First-principles data

compound	symmetry	functional	result
AlZrCN	P4/mmm	PET-OMAD-S (machine-learned potential)	conventional cell volume (4 atoms) 44.26 Å³
LiN3	R-3m	r²SCAN	conventional cell volume (hexagonal axes) 129.5 Å³; number of formula units Z 3; volume per atom 10.79 Å³